First-principles data

According to hybrid DFT (HSE06), BaBiCsO7U (space group Imma, #74) has a volume per atom of 17.2 Å³/atom.
At the DFT (r2SCAN) level, Ta4Rh5Ga (space group Pmmm) shows an absorption cross section per unit volume of a small sphere in water from 400 to 700 nm of 12 μm²/μm³ and an absorption cross section per unit volume of a small sphere in water from 700 to 1350 nm of 5.3 μm²/μm³.
At the r2SCAN+U level, C3Mn2O9 (space group P1, #1) shows an effective mass of holes at 16° to the c-axis of 14 m_e.
According to DFT (r2SCAN), a self-trapped electron in sulvanite-type Cu3TaS4 (space group P-43m) (remark: no self-trapped carrier was found) has a self-trapping energy E_ST of 0.00 eV.
According to DFT (r2SCAN), Ac4AgO7 (space group C2/m, #12) has a visible light transmittance of a 10 nm film of 87 %, an energy width ΔE of the hyperbolic window of 1.14 eV and an average interband dielectric loss factor ε″ over the 800–2500 nm band of 0.01.
According to DFT (r2SCAN), Li6Nb2O11Sr3 (space group Pmma, #51) has a √⟨u_a²⟩ of Li at 298 K of 0.130 angstrom, a square root of the b-axis mean-square displacement of Li at 298 K of 0.099 angstrom, a u_rms,∥c(Li, 298 K) of 0.108 angstrom, a √⟨u_a²⟩ of Sr at 298 K of 0.076 angstrom, a square root of the b-axis mean-square displacement of Sr at 298 K of 0.080 angstrom and a u_rms,∥c(Sr, 298 K) of 0.075 angstrom.
At the DFT (r2SCAN) level, Au2MoPd9 (space group P4/mmm, #123) shows a formation enthalpy of -0.07 eV/atom.
At the DFT (r2SCAN) level, Sr3Rh2Ga2 (space group Pbcm) shows a product of resistivity and electron mean free path along the least favourable axis of 57.9 ×10⁻¹⁶ Ω m².
According to DFT (r2SCAN), CsCuS (space group P63/mmc, #194) has a wavenumber of the lowest-lying optical phonon at the Brillouin zone centre (negative if imaginary) of 47.31 cm^-1, an average κ_L at 300 K of 2.389 W/mK, a κ_L perpendicular to c at 300 K of 2.665 W/mK, a lattice thermal conductivity κ_L along c at 300 K of 1.837 W/mK and an average lattice thermal conductivity of the isotopically pure crystal at 300 K of 2.401 W/mK.
According to r2SCAN+rVV10, non-crystalline ZnO-Al2O3 (molar ratio 80.2:19.8) (remark: a learned potential made the glass) has a mass density (ρ) of 4.51 g/cm³.
According to DFT (r2SCAN), orthorhombic perovskite GaHoO3 has a square root of the per-axis mean-square displacement (MSD) of Ho at 298 K of 0.064 angstrom, a square root of the per-axis mean-square displacement (MSD) of Ga at 298 K of 0.059 angstrom and a square root of the per-axis mean-square displacement (MSD) of O at 298 K of 0.071 angstrom.
According to revTPSS, CrLa2MgO6 (space group R-3, #148) has a near-Fermi-level density of states (DOS, window half-width ≈ 0.2 eV) of 0.507 states/eV per atom, a near-E_F spin polarization of 100 % and a highest spin magnetic moment among all atomic sites of 1.919 Bohr magnetons.